First-principles data

HSE06 predicts that interstitial H in amorphous Ga2O3 (remark: this method failed its lab check; a learned potential made the glass; often metastable) has a site-to-site standard deviation of the ε(+1/-1) transition level relative to the valence band maximum of 0.26 eV.